DFT results

We ran DFT (PBEsol) on ordered MgSe0.25Te0.75 (space group Cmmm) and found that its E_form is -0.91 eV per atom.

When ZrLiSi (space group P-6m2) is calculated with RPA@r2SCAN, the E_form is -0.43 eV per atom.

When MgAuF5 (space group C2/c) is calculated with r2SCAN meta-GGA, the E_form is -2.31 eV per atom.

When Rb2AlF6 (space group P-3m1) is calculated with WC, the E_form is -3.07 eV per atom.

We ran PET-OMat-S (machine-learned potential) on Ta2CrOs (space group P4/mmm) and found that its E_form is -0.28 eV per atom.

We ran DFT-LDA on CdCu2GeSe3Te (space group Cm) and found that its E_form is -0.25 eV per atom.

Measurements on Zn3As2 (P42/nmc) find a formation enthalpy of -136 kJ/mol. When Zn3As2 (space group P4_2/nmc) is calculated with revPBE, the E_form is -0.14 eV per atom.

As measured, ScAs (Fm-3m) has a formation enthalpy of -272.7 kJ/mol, or -1.413 eV/atom (NaCl type, 298 K). When rock-salt ScAs (space group Fm-3m) is calculated with r2SCAN+rVV10, the E_form is -1.61 eV per atom.

When Bi6PoTe2 (space group P-3m1) is calculated with r2SCAN+D4, the E_form is -0.06 eV per atom.

We ran r2SCAN+U on Cr2CdYO8 (space group I-4m2) and found that its E_form is -2.19 eV per atom.

We ran r2SCAN+rVV10 on In3Lu2P5 (space group P3m1) and found that its E_form is -0.89 eV per atom.

When Ga2Dy (space group P6/mmm) is calculated with r2SCAN meta-GGA, the E_form is -0.77 eV per atom.